Simulation summary

PBEsol gives monoclinic ordered SrLaAgSe₀.₅S₂.₅ [#8] a lowest optical phonon at the zone centre (negative if imaginary) of 30.93 cm⁻¹.